1. glassy AlN, hafnium replacing aluminum, site-averaged: HSE06 (remark: this method missed its lab check in oxides; a learned potential made the glass) unrelaxed charge transition level from E_VBM, 0 → +1 in the 0 geometry 1.85 eV, vertical transition level (0 → +1), depth below the conduction band minimum 1.68 eV
2. glassy Ge2As3Se5, electrons trapped by the film itself, site-averaged: HSE06 (remark: this method missed its lab check; a learned potential made the glass; only 3 of 6 sites gave a value) unrelaxed charge transition level from E_VBM, -2 → -1 in the -2 geometry 0.69 eV, vertical transition level (-2 → -1), depth below the conduction band minimum 1.02 eV
3. glassy TiO2, tin replacing titanium, site-averaged: HSE06 (remark: this method missed its lab check; a learned potential made the glass; only 1 of 6 sites gave a value) unrelaxed charge transition level from E_VBM, +1 → 0 in the +1 geometry 2.85 eV, vertical transition level (+1 → 0), depth below the conduction band minimum 1.42 eV
4. glassy La2O3, platinum replacing lanthanum, site-averaged: HSE06 (remark: this method missed its lab check; a learned potential made the glass) unrelaxed charge transition level from E_VBM, +1 → 0 in the +1 geometry 3.16 eV, vertical transition level (+1 → 0), depth below the conduction band minimum 1.59 eV, unrelaxed charge transition level from E_VBM, 0 → +1 in the 0 geometry 0.24 eV, vertical transition level (0 → +1), depth below the conduction band minimum 4.51 eV, unrelaxed charge transition level from E_VBM, 0 → -1 in the 0 geometry 2.84 eV, vertical transition level (0 → -1), depth below the conduction band minimum 1.91 eV
5. amorphous HfO2, Pb on Hf's site, mean over sites: HSE06 (remark: this method missed its lab check; a learned potential made the glass) unrelaxed charge transition level from E_VBM, +1 → 0 in the +1 geometry 2.48 eV, vertical transition level (+1 → 0), depth below the conduction band minimum 3.18 eV, unrelaxed charge transition level from E_VBM, 0 → -1 in the 0 geometry 4.45 eV, vertical transition level (0 → -1), depth below the conduction band minimum 1.21 eV, unrelaxed charge transition level from E_VBM, -1 → 0 in the -1 geometry 1.43 eV, vertical transition level (-1 → 0), depth below the conduction band minimum 4.22 eV